formula & symmetry & system & method & result \\
\hline
CoRh2Ir9 & P4/mmm, No. 123 & - & r²SCAN & shear modulus G 208 GPa; elastic modulus 518 GPa; Poisson coefficient 0.25; density 19.9 g/cm³; modulus of hydrostatic compression 342 GPa; universal anisotropy index (5G_V/GR + KV/KR − 6) 0.22 \\
K2InNpCl6 & C2/m, No. 12 & - & r2SCAN+U & modulus of the Np atomic spin moment with SO coupling 3.57 μB; total spin mag. moment incl. SO coupling 3.88 μB per formula unit \\
Ba2YUO6 & I4/m, No. 87 & - & r2SCAN+U & site-resolved magnetic moment (U) 0.90 μB \\
Ba2BiInS5 & Cmc2_1, No. 36 & - & GGA-PBEsol & formation energy per atom -1.31 eV per atom \\
Bi2MgS4 & C2/m, No. 12 & - & HSE06+SOC & largest principal value of the undoped σ/τ tensor at 900 K 0.00027 ×10¹⁸ per Ω m s; undoped σ/τ along the second-best conducting axis at 900 K 7.9e-05 ×10¹⁸ per Ω m s; intrinsic conductivity per relaxation time σ/τ at 900 K along the least conductive axis 5.7e-05 ×10¹⁸ per Ω m s \\
GdInO3 & P6_3cm, No. 185 & - & HSE & ion-clamped dielectric constant 3.90; refraction index 1.97; linear birefringence 0.022; sub-gap reflectivity R 0.107; high-frequency polarizability α∞ 8.45 Å³ per formula unit \\
Nb3Ni & Pm-3n, No. 223 & Pt_Ni defect, 1 out of 8 & r2SCAN+rVV10 & ΔE_sub -1.56 eV \\
Fm-3m PbSe(100) on Pnnm CaCl2(010) & - & - & r2SCAN+rVV10 with HSE06 band edges & Ev(PbSe) - Ev(CaCl2) 3.77 eV \\
Ti3Ir2PdAl3 & P-62m, No. 189 & - & GGA-PBEsol & K0 181 GPa \\
Sn2PtS6 & C2/m, No. 12 & - & HSE & calculated energy band gap 1.58 eV \\
NaCeSe2 & R-3m, No. 166 & - & r2SCAN+rVV10 & 1D u_rms(Na) at 0 K 0.075 Å; 1D u_rms(Ce) at 0 K 0.037 Å; 1D u_rms(Se) at 0 K 0.044 Å \\
CoTe2 & P-3m1, No. 164 & - & r²SCAN & ρph(300 K) in the ab plane 21.26 uOhm cm; phonon-limited resistivity along the c axis at 300 K 51.47 uOhm cm; λe-ph 0.491; electron mean free path (EMFP) at 300 K 6.668 nm \\